Calculated properties

| Formula | Symmetry | Functional | Result |
|---|---|---|---|
| monoclinic UAu<sub>2</sub>Tl<sub>2</sub>Te<sub>4</sub> | C2/m | r²SCAN+rVV10 | field gradient Vzz (Tl) 5.30 ×10²¹ V/m²; field gradient's asymmetry (Tl) 0.29 |
| Ac3MgAlS7 | P63 | r2SCAN | field gradient Vzz (Mg) -0.093 ×10²¹ V/m²; field gradient's asymmetry (Mg) 0.00; quadrupole coupling size (Mg) 0.446 MHz; highest NQR line (Mg) 0.134 MHz; field gradient Vzz (Al) -0.53 ×10²¹ V/m²; field gradient's asymmetry (Al) 0.00 |
| Zr6GaSn | Pm-3 | r2SCAN | field gradient Vzz (Zr) 10.9 ×10²¹ V/m²; field gradient's asymmetry (Zr) 0.04; quadrupole coupling size (Zr) 46.4 MHz; highest NQR line (Zr) 13.9 MHz; field gradient Vzz (Ga) 0.00 ×10²¹ V/m²; field gradient Vzz (Sn) 0.00 ×10²¹ V/m² |
| hexagonal ScYCSe | P-6m2 | r2SCAN | field gradient Vzz (Y) 0.36 ×10²¹ V/m²; field gradient's asymmetry (Y) 0.00; field gradient Vzz (Sc) 0.33 ×10²¹ V/m²; field gradient's asymmetry (Sc) 0.00; quadrupole coupling size (Sc) 1.75 MHz; highest NQR line (Sc) 0.376 MHz |